ZnWN2 (P6_3/mmc, hexagonal), temp. 300 K / DFT-r2SCAN / force from third-order IFCs as % of that from second-order IFCs at classical thermal displacements 11 / percentage contribution of four-phonon processes to the scattering of heat-carrying phonons 20 / tunnelling contribution as a percentage of thermal conductivity 1
Sr2GeO4 (P2_1/c, monoclinic), As_{Ge} center, at the defect's most favorable μ limit / r2SCAN with HSE06 band edges / formation energy at the VBM for charge state +1 -3.28 eV / formation energy at the VBM for charge state -1 4.77 eV
Mg4Ag3Ge (R-3m, rhombohedral), V_{Mg}^0 center (14-fold site), 32-atom supercell, referenced to the pure elements / PET-OMAD-S (machine-learned potential) / energy of formation 1.06 eV
Mg2InSbO6 (R3) / DFT-r2SCAN / Raman shift of the strongest line 701 cm-1 / integrated intensity of the strongest Raman line as a percentage of the total 30 / Raman efficiency dS/dΩ of the most intense line 79 ×10⁻⁹ per cm per sr / differential Raman cross section per unit volume summed over all lines 270 ×10⁻⁹ per cm per sr / average electronic dielectric constant 3.71
SrPt(PO4)2 (C2/m, monoclinic) / DFT-r2SCAN / bulk modulus B 80 GPa
Ba5CrN5 (C2/m, monoclinic) / r2SCAN+rVV10 / 46 component of the elastic stiffness tensor in Voigt notation -0.6 GPa
CaMgAgAu (F-43m) / DFT-r2SCAN (remark: metallic, and in good metals electrons carry most of the heat) / K/G 4.27 / longitudinal wave speed c_L 3.30 km s⁻¹ / transverse wave speed c_T 1.39 km s⁻¹ / average sound velocity 1.58 km s⁻¹ / T_D 170 K / amorphous limit of the lattice thermal conductivity 0.44 W m-1 K-1
D011 NiAl3, (001) surface plane, 9.6 Å thin film / DFT-r2SCAN / mean distance to the closest neighbouring atom 2.353 Å / film thickness t from the outermost nuclear positions 7.684 Å / separation of the closest pair of atoms 2.261 Å
double perovskite Sr2AlTaO6, electrons in the conduction band / HSE06+SOC / largest ratio of power factor to scattering time at 300 K 8.8 ×10¹⁰ W/(m K² s) / largest ratio of power factor to scattering time at 600 K 30 ×10¹⁰ W/(m K² s) / largest ratio of power factor to scattering time at 900 K 54 ×10¹⁰ W/(m K² s)
BaSbO2Cl (Cmcm, orthorhombic) / DFT-r2SCAN / magnetic moment 0.00 Bohr magnetons per atom
Mo5SiB2 (I4/mcm) / DFT-r2SCAN / ħω_p 4.67 eV / square root of the mean-square Fermi velocity 4.33 ×10⁵ m/s / ρλ 10.4 ×10⁻¹⁶ Ω m² / lowest plasma frequency ω_p 4.51 eV / ħω_p (max) 4.96 eV / ρ_0λ along the best axis 8.91 ×10⁻¹⁶ Ω m²
BaCr(PO4)2 (C2/m, monoclinic) / r2SCAN+U / magnitude of C_Q(Cr) 23.0 MHz / highest nuclear quadrupole resonance frequency of chromium 13.0 MHz / electric field gradient V_zz at P -2.43 ×10²¹ V/m² / asymmetry parameter of the electric field gradient at P 0.65
Mg4ZnCd3Te8 (C2) / PET-OMat-S+D3(BJ) (machine-learned potential) / G_VRH 12.43 GPa / Young's modulus (Voigt–Reuss–Hill average) 33.74 GPa / highest Γ-point phonon frequency of the simulation cell 268.6 cm-1 / ΔH_mix relative to MgZnTe2 (I-42d) and MgCdTe2 (I-42d) 2.528 meV/atom / Poisson's ratio (Hill) 0.357 / isotropic aggregate V_P 3.421 km s⁻¹
MoPt2Au2 (P-3m1, trigonal) / SevenNet-l3i5 (machine-learned potential) (remark: without LO-TO splitting) / top zone-centre optical mode 191 cm-1
CdZn2S3 (P6_3mc, hexagonal), Mg_{Zn} center (site 2 of 2), substitution level 1/16 / DFT-PBEsol / substitution energy E_sub -1.20 eV
CsKS2 (Imm2, orthorhombic), fixed CsRbS2 cell / rMS-RPBEl / calculated band gap 2.38 eV